{"formula": "SbPoBr", "sg": "P3m1, No. 156", "xc": "r2SCAN+rVV10", "energy above hull [meV/atom]": 0.0, "cohesive energy [eV/atom]": 2.60, "density [g/cm³]": 6.74, "formation energy with spin-orbit coupling [eV/atom]": -0.315}
{"formula": "CaSn₂O₅", "sg": "Cmcm, No. 63", "xc": "DFT (r2SCAN)", "energy above hull [meV/atom]": 98, "cohesive energy [eV/atom]": 5.02, "density [g/cm³]": 5.21, "formation energy with spin-orbit coupling [eV/atom]": -2.160}
{"formula": "RaFe₂Se₄", "sg": "I4/m, No. 87", "xc": "r2SCAN+rVV10", "energy above hull [meV/atom]": 0.0, "cohesive energy [eV/atom]": 4.20, "density [g/cm³]": 5.99, "formation energy with spin-orbit coupling [eV/atom]": -1.009}
{"formula": "Fe₄Ta₂O₉", "sg": "Cc, No. 9", "xc": "r2SCAN+U", "energy above hull [meV/atom]": 3, "density [g/cm³]": 7.15, "formation energy with spin-orbit coupling [eV/atom]": -2.293}
{"formula": "Na₂FeAlO₄", "sg": "P2/m, No. 10", "xc": "r2SCAN+U", "energy above hull [meV/atom]": 29, "density [g/cm³]": 3.99}
{"formula": "K₃TlF₆", "sg": "P2₁/c, No. 14", "xc": "DFT (r2SCAN)", "energy above hull [meV/atom]": 0.0, "cohesive energy [eV/atom]": 3.65, "density [g/cm³]": 3.95, "formation energy with spin-orbit coupling [eV/atom]": -2.650}
{"formula": "Li₂MnBr₆", "sg": "R-3, No. 148", "xc": "r2SCAN+U+rVV10", "energy above hull [meV/atom]": 59, "density [g/cm³]": 4.12}
{"formula": "Fe₅Ti₃O₁₂", "sg": "P1, No. 1", "xc": "r2SCAN+U", "energy above hull [meV/atom]": 20, "density [g/cm³]": 4.88}